Simulation summary

Crystal; Space group; Method; abs(m_spin) on Fe (SOC) [μB]
FeIr5; Cmmm; r2SCAN; 3.18